Zn8Cd2S8TeSe (space group Pm) by DFT (PBEsol) => cell volume V 428.7 Å³, number of atoms in the cell 20, volume per atom 21.43 Å³
lanthanum platinum tin oxide La2PtSnO6 (space group R-3) by MACE-MPA-0 (machine-learned potential) => unit-cell volume (hexagonal axes, Z = 3) 426.6 Å³
Mg3HgIr2Cu6 (space group R3m) by DFT (PBEsol) => unit cell volume (hexagonal axes) 520.6 Å³, number of atoms in the cell 36
K2S2O5 (space group P21/m) by DFT (PBEsol) => cell volume V 318.9 Å³, number of formula units Z 2